Simulation summary

Compound & Symmetry & Functional & Result \\
\hline
tetragonal Cu₃In₃Se₄Br₄ & P-4 & r²SCAN & volume of the conventional unit cell 388.8 Å³; number of formula units Z 1 \\
tetragonal Li₂BeSiTe₄ & I-4 & PBEsol & volume of the conventional unit cell (Z = 2) 428.3 Å³; volume per atom 26.77 Å³ \\
Zr2WGe6 & C222 & PBE & volume of the conventional unit cell 313.5 Å³; number of atoms in the cell 18 \\
rhombohedral BiSbSeTe₂ & R3m & PBE+D3(BJ) & volume of the conventional unit cell (hexagonal axes, Z = 3) 460.5 Å³ \\